GeNb<sub>2</sub>O<sub>6</sub> (R3) by r²SCAN → spontaneous polarization P<sub>s</sub> 14.3 μC cm⁻², barrier height for polarisation switching, upper bound 24.9 meV per atom, upper bound to the double-well depth of the polar distortion 24.9 meV per atom, upper bound on the ideal switching field 32.7 MV/cm, energy of the nonpolar reference structure relative to the polar phase 24.9 meV per atom
protoenstatite (magnesium metasilicate) by r²SCAN → spontaneous polarization P<sub>s</sub> 0.0 μC cm⁻²
Bi<sub>2</sub>ScInO<sub>6</sub> (R3) by r²SCAN → spontaneous polarization P<sub>s</sub> 107 μC cm⁻², barrier height for polarisation switching, upper bound 155 meV per atom, upper bound to the double-well depth of the polar distortion 27.9 meV per atom, upper bound on the ideal switching field 56.0 MV/cm, energy of the nonpolar reference structure relative to the polar phase 27.9 meV per atom
Ag<sub>2</sub>ZnScF<sub>7</sub> (Imm2) by r²SCAN → spontaneous polarization P<sub>s</sub> 3.2 μC cm⁻², barrier height for polarisation switching, upper bound 0.2 meV per atom, upper bound to the double-well depth of the polar distortion 0.2 meV per atom, energy of the nonpolar reference structure relative to the polar phase 0.2 meV per atom
Ca<sub>2</sub>Ga<sub>2</sub>O<sub>5</sub> (Ima2) by r²SCAN → spontaneous polarization P<sub>s</sub> 40.0 μC cm⁻², barrier height for polarisation switching, upper bound 62.9 meV per atom, upper bound to the double-well depth of the polar distortion 62.9 meV per atom, upper bound on the ideal switching field 32.5 MV/cm, energy of the nonpolar reference structure relative to the polar phase 62.9 meV per atom